First-principles data

## bilayer LuTe3
r2SCAN+rVV10 results
layer-breathing force constant per unit area (Kz): 54.7 GPa/nm
shear stiffness per unit area: 14.3 GPa/nm
interlayer distance between facing atomic planes: 3.73 Å